When Mn₇SiO₁₂ (No. 142) (absolute temperature 300 K) is calculated with r2SCAN+U, the lattice thermal conductivity (a) is 3.0 W/(m K), the lattice thermal conductivity (b) is 3.0 W/(m K) and the lattice thermal conductivity (c) is 3.5 W/(m K). When L-Ta₃LiO₈ (absolute temperature 300 K) is calculated with r²SCAN, the lattice thermal conductivity is 3.3 W/(m K), the isotopically pure lattice thermal conductivity is 3.3 W/(m K), the lattice thermal conductivity in 100 nm grains is 2.4 W/(m K), the lattice thermal diffusivity is 1.2 mm²/s, the isochoric heat capacity is 2.71 MJ/(m³ K) and the heat capacity weighted anharmonic linewidth percent of frequency is 2.7. When Si (C2/m) (at 300 K) is calculated with r²SCAN, the lattice thermal conductivity (a) is 46 W/(m K), the lattice thermal conductivity (b) is 85 W/(m K) and the lattice thermal conductivity (c) is 60 W/(m K). As measured, Si (cubic, Fd-3m) has a thermal conductivity of 1.56 W/(cm K). As measured, Si (diamond cubic, Fd-3m) has a thermal conductivity of 150 W/(m K) (300 K). We ran r²SCAN on Ga₃SiCN₃ (No. 6) (absolute temperature 600 K) and found that its lattice thermal conductivity (a) is 47 W/(m K), its lattice thermal conductivity (b) is 62 W/(m K) and its lattice thermal conductivity (c) is 49 W/(m K).